r2SCAN run on Zr2Pt2SnGe (Pm) finished: Zr–Pt nearest-neighbor distance = 2.65 angstrom, Pt–Ge nearest-neighbor distance = 2.66 angstrom, Pt–Sn nearest-neighbor distance = 2.72 angstrom
PET-MAD-S 1.6 (machine-learned potential) run on trigonal ZnHgSeTe (P3m1) finished: incompressibility = 47 GPa
r2SCAN + spin-orbit coupling run on tetragonal intermetallic V4Cr3Rh (P4/mmm) finished: m_orb(V) for M ∥ c = -0.017 μB, orbital moment μ_L of V for spins parallel to the a axis = -0.018 μB
r2SCAN run on tetragonal zinc beryllium oxide ZnBeO2 (I-42d) (remark: signs depend on the cell's orientation) finished: piezoelectric constant d14 = 3.9 pC/N, piezoelectric constant d36 = 5.7 pC/N